At the r²SCAN level, CoErGe in Pnma, orthorhombic shows a bulk modulus K of 101 GPa. At the r²SCAN level, GaInSn₃ in P2₁/m, monoclinic shows a bulk modulus K of 40 GPa.